First-principles data

At the revPBE+D3(BJ) level, BaCaF$_4$ (R$\bar{3}$m, no. 166) shows a volume of the conventional unit cell (hexagonal axes) of 315.1 Å³ and a number of atoms in the cell of 18. According to r2SCAN+rVV10, In$_2$Na$_2$Se$_6$Sn (C2/m, no. 12) has a unit cell volume of 559.9 Å³ and a number of atoms in the cell of 22.